compound	symmetry	functional	remark	result
TaNb2VO8	No. 10	PBE+U	another spin order may be lower	magnetic moment 2.52 μB per formula unit
PbRuSr2O6	No. 123	DFT-PBE	doubtful; another spin order may be lower	magnetic moment 2.77 μB per formula unit
Al2Ru2Si	No. 164	DFT-r2SCAN	-	total magnetic moment 0.00 μB per formula unit
Cd2GeO4	Fd-3m	r2SCAN+U	-	net moment 0.00 μB/formula unit
RuSrO3	No. 140	DFT-PBE	-	net magnetic moment 1.88 μB/formula unit
FeCaAs2O6	No. 146	DFT (LDA)	another spin order may be lower	total magnetization per formula unit 4.0 μB
Hf3N4	R-3	DFT-PBE	-	total magnetization per formula unit 0.00 μB
CrCsO2	No. 227	HLE17	another spin order may be lower	net moment 3.00 μB/formula unit